Compound  Space group  System  Functional  Remark  Result
Fe₃Si₂  R-3m, #166  -  r2SCAN+DMFT at 600 K with a fixed double counting  -  percentage of magnetic-ion-derived states at the poorer edge of the DMFT gap E_g, reported as 0 if E_g is zero or set by a wide band 0.00 %
orthorhombic lithium orthothiostannate  -  electrons in the conduction band  r2SCAN with spin–orbit coupling  -  Seebeck coefficient (1e+18 cm⁻³ doping, 300 K) -627 uV/K; Seebeck coefficient (1e+19 cm⁻³ doping, 300 K) -430 uV/K; Seebeck coefficient (1e+20 cm⁻³ doping, 300 K) -239 uV/K; Seebeck coefficient (1e+21 cm⁻³ doping, 300 K) -63 uV/K
TlTaS₂  P6₃/mmc, #194  -  r2SCAN+rVV10  -  formation enthalpy -1.03 eV/atom
Ti₂Ta₄C₃Sb₃  C2/c, #15  -  DFT-r2SCAN  -  resistivity–mean free path product along the worst axis 21.7 ×10⁻¹⁶ Ω m²
LaNiCu₂  R-3m, #166  lattice parameters set to SrNiCu₂ values  mBEEF  -  computed VBM–CBM gap 0.00 eV
Ag₂O(SO₄)  C2/m, #12  -  r2SCAN with spin–orbit coupling  -  valence-band spin splitting 0.00 meV; spin-splitting parameter α of the valence band 0.00 eV Å; conduction band spin-splitting energy 0.00 meV; SOC-induced spin-splitting parameter α (conduction band) 0.00 eV Å
Fe₆IrGe  P4/mmm, #123  -  DFT-r2SCAN  -  reflectivity at 450 nm 54 %; reflectivity at 550 nm 57 %; reflectivity at 633 nm 62 %; reflectivity at 650 nm 62 %
CuNpI6  C2/m  -  r2SCAN+rVV10  -  atomisation energy per atom 2.93 eV/atom; mass per unit volume 5.72 g/cm3; heat of formation with spin-orbit effects included -0.695 eV/atom
Sc₃Ni₄Sn₂Si₂  Immm, #71  -  DFT-r2SCAN  -  Fermi-level DOS projected onto Sc 3d orbitals (per eV per Sc atom) 0.54; Fermi-level DOS projected onto Ni 3d orbitals (per eV per Ni atom) 0.42; Fermi-level DOS projected onto Sn 5s orbitals (per eV per Sn atom) 0.012; Fermi-level DOS projected onto Sn 5p orbitals (per eV per Sn atom) 0.30; Fermi-level DOS projected onto Si 3p orbitals (per eV per Si atom) 0.27
Ta4NbGeB2  I4/mcm  -  DFT-r2SCAN  -  mean imaginary part of the interband dielectric function from 800 to 2500 nm 33
NaSnGeCl5  C2/c  -  r2SCAN+rVV10  -  shortest Ge–Cl bond length 2.31 Å; shortest Sn–Cl bond length 2.49 Å; shortest Na–Cl bond length 2.71 Å
Ir₃Se₈  R-3, #148  -  DFT-r2SCAN  -  unscreened Drude plasma energy 2.18 eV; minimum Drude plasma frequency over polarization directions 1.12 eV; solar-weighted absorptance of an optically thick sample 59 %; daylight transmittance of a 10 nm film 26 %; mean imaginary part of the interband dielectric function from 800 to 2500 nm 5.2
Tl2(IO3)3  P-1  Cl on O's site, site 2i at 0.41 0.2 0.41  DFT-HSE06  -  E(+/-) - E_VBM 2.15 eV; E_CBM - E(+/-) 0.81 eV
Ti₅PdZn₆  Immm, #71  -  DFT-r2SCAN  -  plasma energy 2.80 eV; square root of the mean-square Fermi velocity 2.95 ×10⁵ m/s; resistivity–mean free path product (ρλ) 19.4 ×10⁻¹⁶ Ω m²; lowest Drude plasma frequency 1.97 eV; Drude plasma energy (maximum over directions) 3.87 eV; product of bulk resistivity and mean free path (ρ_0λ) along the optimal axis 10.1 ×10⁻¹⁶ Ω m²
NdNi₂In  Pmma, #51  -  DFT-r2SCAN  -  hyperbolic bandwidth 0.00 eV; mean imaginary part of the interband dielectric function from 800 to 2500 nm 43
AcTcO₄F₂  P1, #1  -  DFT-r2SCAN  -  shortest Tc–O bond length 1.71 Å; shortest Ac–F bond length 2.42 Å
BaMnCl5  Cc  -  r2SCAN+U+rVV10  -  barium 5p occupation number per atom 6.0; band center ε_5p − E_VBM of occupied Ba states -11.24 eV; manganese 3d occupation number per atom 5.1; band center ε_3d − E_VBM of occupied Mn states -3.45 eV; chlorine 3p occupation number per atom 5.6; band center ε_3p − E_VBM of occupied Cl states -1.79 eV
BaLaMgNbO6  F-43m  -  DFT-r2SCAN  has imaginary modes  most negative vibrational frequency of the lattice -200 cm⁻¹; highest phonon frequency ω_max 806 cm⁻¹
LiY₂Te₃  Immm, #71  -  r2SCAN+rVV10  -  average Bader volume of Li 4.2 Å³; average Bader volume of Y 16.8 Å³; average Bader volume of Te 44.0 Å³
HfRh₃Ga₂  P-3m1, #164  -  DFT-r2SCAN  -  average Bader volume of Hf 12.0 Å³; average Bader volume of Rh 17.5 Å³; average Bader volume of Ga 12.0 Å³
NaCa₃RuO₆  R-3c, #167  at T = 600 K  DFT-r2SCAN  -  frequency ω at which the normalized cumulative κ_L of 100 nm grains reaches 50% 90 cm⁻¹; frequency ω at which the normalized cumulative κ_L of 100 nm grains reaches 90% 310 cm⁻¹
Ca₂MgAs₂  Cmc2₁, #36  point defect Ca_Mg, defect formation energy minimized over growth conditions  r2SCAN+rVV10 with HSE06 band edges  -  energy of defect formation with the Fermi level at the gap centre 0.71 eV
AsS₂  C2, #5  at T = 300 K  r2SCAN+rVV10  -  frequency ω at which the normalized cumulative κ_L of 100 nm grains reaches 50% 47 cm⁻¹; frequency ω at which the normalized cumulative κ_L of 100 nm grains reaches 90% 146 cm⁻¹
Hf₂N₂S  Immm, #71  -  DFT-r2SCAN  without LO-TO splitting  highest optical phonon frequency at Γ 680 cm⁻¹